Calculated properties

DFT-r2SCAN predicts that NiCu4Au (C2/m) has a 46 component of the elastic stiffness tensor in Voigt notation of -8.2 GPa.
DFT-r2SCAN predicts that the B1 LaTe (100) surface has a surface energy per unit area of 0.42 J/m^2.
r2SCAN+rVV10 predicts that tetragonal tungsten disilicide (110)/hexagonal molybdenum diselenide (0001) (remark: this method failed a lab check: work of separation) has an ideal work of separation (W_sep) of 0.71 J/m^2.
HSE06 + SOC predicts that holes in Li2O2 (P-62m) has a Seebeck coefficient α for a doping density of 1e+18/cm³ at 900 K of 812 μV K⁻¹, a Seebeck coefficient α for a doping density of 1e+19/cm³ at 900 K of 614 μV K⁻¹, a Seebeck coefficient α for a doping density of 1e+20/cm³ at 900 K of 416 μV K⁻¹ and a Seebeck coefficient α for a doping density of 1e+21/cm³ at 900 K of 225 μV K⁻¹.
DFT-r2SCAN predicts that Pd9 Sn2 Zr1 (P4/mmm, tetragonal) has an electric field gradient V_zz at Zr of 0.88 ×10²¹ V/m², an asymmetry parameter of the electric field gradient at Zr of 0.00, an abs(C_Q) for Zr of 3.74 MHz and a highest Zr NQR frequency of 1.12 MHz.
r2SCAN + SOC predicts that Br3 Hg3 Sb2 Tl1 (Pbcm, orthorhombic) has a band gap E_g including spin-orbit coupling (r2SCAN) of 1.20 eV.
DFT-HSE06 predicts that the vacancy-As pair (V(Cd)–As(Te)) in zinc-blende CdTe (F-43m, cubic) (remark: the host may rearrange around As_Te–v_Cd(0); As_Te–v_Cd can rearrange into a lower defect) has a metastable ε(0/+) − E_v of 0.70 eV and a metastable E_c − ε(0/+) of 0.82 eV.
DFT-r2SCAN predicts that Mg2 Pd3 Sc3 (P6_3/mcm, hexagonal) has a color coordinate L* of 81, an a* (CIELAB colour) of 1, a CIELAB b* of 13 and a CIELAB chroma of 13.
DFT-r2SCAN predicts that CeIn2 (Imma) has a ρλ product along the least favorable axis of 33.5 ×10⁻¹⁶ Ω m² and a current spin polarization of -6 %.
r2SCAN+rVV10 gives AgScSnSe4 (Imma) a mean Bader atomic volume of silver of 23.5 Å^3, a mean Bader atomic volume of scandium of 10.8 Å^3, a mean Bader atomic volume of tin of 17.3 Å^3 and a mean Bader atomic volume of selenium of 31.4 Å^3.
DFT-r2SCAN gives Ag2 Ge1 S3 (Cmc2_1, orthorhombic) a net magnetization of 0.00 μB per atom.
DFT-r2SCAN predicts that Ga3 Hf1 Sc1 (Cmcm, orthorhombic) has an interband ε_2 at 3 eV of 16 and an interband ε_2 at 5 eV of 13.
r2SCAN + SOC predicts that electrons in SbAsTe3 (C2/m) (remark: The undoped crystal's own electrons and holes change the coefficient by 10 μV/K or more up to 10¹⁸ per cm³ at 300 K, up to 10¹⁹ at 600 K and up to 10²⁰ at 900 K, and the second set's often at heavier doping and lower temperature too. Those values hang on the gap, and on giving electrons and holes the same relaxation time. r2SCAN usually makes a gap too narrow. HSE06 gives these bands a gap of 0.35 eV) has a Seebeck coefficient α for a doping density of 1e+18/cm³ at 900 K of -68 μV K⁻¹, a Seebeck coefficient α for a doping density of 1e+19/cm³ at 900 K of -97 μV K⁻¹, a Seebeck coefficient α for a doping density of 1e+20/cm³ at 900 K of -186 μV K⁻¹ and a Seebeck coefficient α for a doping density of 1e+21/cm³ at 900 K of -82 μV K⁻¹.
DFT-r2SCAN predicts that Ag1 O12 Pu3 Tl2 (C2/m, monoclinic) has an E_form of -1.92 eV per atom.
DFT-r2SCAN gives Li2 O1 (Pnma, orthorhombic) (at 4 GPa) a hole conductivity effective mass (directional harmonic mean) of 1.540 mₑ.
PET-MAD-S 1.6 (machine-learned potential) predicts that ordered Zr0.25Ti0.75Au (P4mm, tetragonal) has a lowest zone-center optical phonon frequency (negative if imaginary) of 55.20 1/cm.